DFT results

## PtC₁₀N₂H₁₀Cl₂ (space group P1̄, No. 2)
r²SCAN+rVV10 shifted to the HSE06 gap results
refractive index at long wavelengths: 1.87
electronic permittivity: 3.51
refractive index at 589 nm: 1.93
birefringence at long wavelengths: 0.307
birefringence at 589 nm: 0.348
Abbe number: 20